Within r2SCAN, LiGdTe2 (P3m1, no. 156) is found to have a unit cell volume (4 atoms) of 129.2 Å³ and a volume per atom of 32.29 Å³.